{"formula": "BaGaAlTe4", "sg": "P4/nbm", "xc": "r2SCAN+rVV10", "conventional cell volume (14 atoms) [Å³]": 491.1}
{"formula": "BiYF6", "sg": "Fm-3m", "xc": "r²SCAN", "conventional cell volume (Z = 4) [Å³]": 700.8}
{"formula": "Sm2Zn6Sb7", "sg": "R-3m, #166", "xc": "r²SCAN", "conventional cell volume (hexagonal axes) [Å³]": 1245, "number of formula units Z": 3}
{"formula": "PtMoS2Te2", "sg": "P3m1, #156", "xc": "PBE+D3(BJ)", "conventional cell volume (Z = 1) [Å³]": 122.5}
{"formula": "Ti4SiB6", "sg": "Cmmm, #65", "xc": "r²SCAN", "conventional cell volume (Z = 2) [Å³]": 209.7, "volume per atom [Å³]": 9.530}
{"formula": "Cu2Zr2O5", "sg": "P-1, #2", "xc": "r²SCAN", "conventional cell volume (Z = 8) [Å³]": 837.4}
{"formula": "monoclinic lutetium oxide fluoride", "xc": "SevenNet-0 (machine-learned potential)", "conventional cell volume (Z = 4) [Å³]": 160.2, "volume per atom [Å³]": 13.35}
{"formula": "Cs5As3O10", "sg": "C2/c, #15", "xc": "r2SCAN+rVV10", "conventional cell volume (Z = 4) [Å³]": 1588, "volume per atom [Å³]": 22.05}
{"formula": "CaF2-type cobalt disilicide", "xc": "SevenNet-l3i5 (machine-learned potential)", "conventional cell volume [Å³]": 154.6, "number of formula units Z": 4}
{"formula": "TaNbVN3", "sg": "P3m1, #156", "xc": "r²SCAN", "conventional cell volume (Z = 1) [Å³]": 60.83}
{"formula": "In3BNP3", "sg": "Amm2, #38", "xc": "r²SCAN", "conventional cell volume [Å³]": 307.7, "number of atoms in the cell": 16}
{"formula": "Ti2TaIr", "sg": "P4/mmm, #123", "xc": "PBEsol", "conventional cell volume [Å³]": 62.42, "number of formula units Z": 1, "volume per atom [Å³]": 15.60}
{"formula": "HfWO4", "sg": "P21", "xc": "PBE", "conventional cell volume (Z = 2) [Å³]": 133.3}
{"formula": "Ir2B", "sg": "Fm-3m, #225", "xc": "r²SCAN", "conventional cell volume [Å³]": 149.0, "number of atoms in the cell": 12}
{"formula": "Ba2TiSnO6", "sg": "Pmm2, #25", "xc": "PBE", "conventional cell volume [Å³]": 140.8, "number of formula units Z": 1, "volume per atom [Å³]": 14.08}
{"formula": "HgSe (mercury(II) selenide)", "sg": "P42/mnm, #136", "xc": "vdW-DF3-opt2", "conventional cell volume [Å³]": 251.9, "number of formula units Z": 4}
{"formula": "TiSi (titanium monosilicide)", "sg": "I41/amd, #141", "xc": "r²SCAN", "conventional cell volume [Å³]": 236.6, "number of formula units Z": 8}
{"formula": "PbCd2SeTe2", "sg": "P3m1, #156", "xc": "PBEsol", "conventional cell volume (Z = 1) [Å³]": 211.9}
{"formula": "HfAgCu", "sg": "I4mm, #107", "xc": "HSE06", "conventional cell volume (6 atoms) [Å³]": 101.6}
{"formula": "Sn2CuO3", "sg": "P21/m", "xc": "rev-vdW-DF2", "conventional cell volume [Å³]": 215.0, "number of atoms in the cell": 12}
{"formula": "GaSiAsSe", "sg": "C2/m", "xc": "vdW-DF3-opt2", "conventional cell volume [Å³]": 1140, "number of formula units Z": 12}
{"formula": "Dy3Ag3Si2Ge", "sg": "P-62m, #189", "xc": "PET-OMat-S (machine-learned potential)", "conventional cell volume [Å³]": 183.5, "number of formula units Z": 1}
{"formula": "Mg4PdAg2Sn", "sg": "C2/m, #12", "xc": "PET-OMAD-S (machine-learned potential)", "conventional cell volume (Z = 2) [Å³]": 292.8}
{"formula": "Rb2NaNF6", "sg": "Fm-3m, #225", "xc": "PBEsol", "conventional cell volume [Å³]": 558.9, "number of formula units Z": 4}
{"formula": "AlBNP", "sg": "P3m1", "xc": "r²SCAN", "conventional cell volume [Å³]": 45.80, "number of atoms in the cell": 4}
{"formula": "Tl4OF2", "sg": "I-42m", "xc": "vdW-DF-cx", "conventional cell volume [Å³]": 348.5, "number of atoms in the cell": 14}
{"formula": "HfZrRe2Si2", "sg": "Amm2", "xc": "PBE", "conventional cell volume [Å³]": 576.8, "number of atoms in the cell": 36}
{"formula": "InAg2Bi", "sg": "Pmmn, #59", "xc": "SevenNet-0 (machine-learned potential)", "remark": "doubtful: it relaxed to a cell whose proportions differ from the given one's by over 8%", "conventional cell volume (Z = 2) [Å³]": 199.3}
{"formula": "Zn2SiO4 (zinc orthosilicate)", "sg": "Cmc21, #36", "xc": "r²SCAN", "conventional cell volume (28 atoms) [Å³]": 250.5}
{"formula": "AgZn2GaSe4", "sg": "I-42m", "xc": "r²SCAN", "conventional cell volume (16 atoms) [Å³]": 380.2}
{"formula": "Ni3Ga2VO8", "sg": "R-3m, #166", "xc": "PBE+U", "conventional cell volume (hexagonal axes, 42 atoms) [Å³]": 441.0}
{"formula": "Li6MgCl8", "sg": "Fm-3m, #225", "xc": "r²SCAN", "conventional cell volume [Å³]": 1078, "number of formula units Z": 4, "volume per atom [Å³]": 17.97}